[PET-OMat-S (machine-learned potential)] monoclinic W5Mo4 (C2/m): ΔHf = -0.01 eV/atom
[HSE06 with spin–orbit coupling] monoclinic BiSb3Te3S3 (Cm), hole transport: maximum PF/τ at room temperature = 6.9 ×10¹⁰ W/(m K² s), maximum PF/τ at 600 K = 18 ×10¹⁰ W/(m K² s), maximum PF/τ at 900 K = 27 ×10¹⁰ W/(m K² s)
[r2SCAN+rVV10 with HSE06 band edges] monoclinic Lu2SiO5(10-1) with an orthorhombic PtO2(110) overlayer: valence band offset ΔEv (positive if lower in Lu2SiO5) = 1.17 eV, conduction band offset ΔEc (positive if lower in Lu2SiO5) = -3.23 eV
[PBEsol] InGa3PSb3 (P3m1): mean atomic volume = 27.8 Å^3/atom